Calculations on Bi2O2S in Pnnm, orthorhombic (+1% biaxial strain parallel to (100)) with rSCAN (remark: doubtful) yield a hole effective mass (harmonic mean over directions) of 0.874 m_0. With PBEsol, we obtain for SrAgRhH6 in F-43m a hole effective mass (harmonic mean over directions) of 1.090 m_0, a Voigt–Reuss–Hill shear modulus of 24.64 GPa, a VRH Young's modulus of 64.40 GPa, an elastic stiffness c11 of 91.12 GPa and an elastic stiffness c12 of 37.84 GPa. With PBEsol, we obtain for In4Al2P3As3 in P3m1 a hole effective mass (harmonic mean over directions) of 0.122 m_0, a Voigt–Reuss–Hill shear modulus of 32.59 GPa, a VRH Young's modulus of 83.99 GPa, an elastic stiffness c11 of 116.3 GPa and an elastic stiffness c12 of 44.55 GPa. Calculations on C6Al2Cl10N2S4 in P-1, triclinic (under an applied pressure of 2 GPa) with HSE06+D3(BJ) (remark: doubtful) yield a hole effective mass (harmonic mean over directions) of 4.072 m_0.